DFT results

When Rb3LaTe2O9 (space group P63/mmc) is calculated with DFT (r2SCAN), the E_f is -1.9 eV per atom. We ran rVV10 on Pb2V2O5(SeO3)2 (space group P-1) and found that its E_f is -1.7 eV per atom. We ran DFT (r2SCAN) on Pd2CuAl (space group P4/mmm, #123) and found that its E_f is -0.6 eV per atom. We ran DFT (r2SCAN) on OsTlO3 (space group R-3) and found that its E_f is -1.0 eV per atom. When KAu5 (space group P6/mmm) is calculated with DFT (r2SCAN), the E_f is -0.2 eV per atom. When Zr5Ti (space group Amm2, #38) is calculated with DFT (r2SCAN), the E_f is 0.0 eV per atom. We ran DFT (r2SCAN) on Sr4MgZn2 (space group R-3m, #166) and found that its E_f is -0.1 eV per atom. We ran MACE-MPA-0 (machine-learned potential) on Sn2HfPbO6 (space group R3, #146) (remark: doubtful: it includes the strain energy of another functional's geometry) and found that its E_f is -1.9 eV per atom.